DFT results

r2SCAN run on BaLaMnN4 in #11 finished: average net Bader charge per Ba atom = 1.51 e, average net Bader charge per La atom = 1.96 e, average net Bader charge per Mn atom = 1.57 e, average net Bader charge per N atom = -1.26 e
PBEsol run on CoPd2Ni6 in C2/m finished: net spin moment = 0.72 μB per atom
r2SCAN run on CaNi2Ga2B in #123 finished: avg. Im ε_inter for λ from 800 to 2500 nm = 23
r2SCAN run on CaBiTi(PO4)3 in R3c finished: E_form = -2.56 eV per atom
r2SCAN run on Y2NS in #166, neutral N vacancy defect (VN), under nitrogen-rich conditions finished: defect formation enthalpy ΔHf = 4.36 eV
r2SCAN run on Ca4PdAu in #15 finished: average net Bader charge per Ca atom = 1.21 e, average net Bader charge per Pd atom = -2.16 e, average net Bader charge per Au atom = -2.69 e
PBEsol run on Ti2GaC MAX phase in #194, [0001] axis strained uniaxially by -1.2% finished: volume per atom = 13.2 Å3/atom
HSE06 run on BaSb2O6 in #162, O vacancy defect (VO) (remark: further charges may be stable) finished: transition level (+2/0) above Ev = 2.75 eV, transition level (+2/0) below Ec = 2.08 eV, acceptor level (0/−1) above Ev = 4.54 eV, acceptor level (0/−1) below Ec = 0.29 eV, double acceptor level (−1/−2) above Ev = 4.73 eV, double acceptor level (−1/−2) below Ec = 0.10 eV
r2SCAN+D4 run on W6Mo in R-3m, (11-20) surface finished: work function Φ = 4.79 eV
r2SCAN run on PdCu2Zn in P4/mmm finished: DOS(EF) = 0.20 per eV per atom
r2SCAN+rVV10 run on ZnAl2Se4 (001) deposited on K2HgO2 (001), lattice match 2 finished: ideal work of separation = 0.704 J m⁻², d_min (film–substrate) = 1.70 Å, dipole-induced potential shift at the interface = 3.97 eV
r2SCAN run on CsGaH4 in Pnma, (100) surface, 9.9 Å film finished: surface ionization potential = 6.32 eV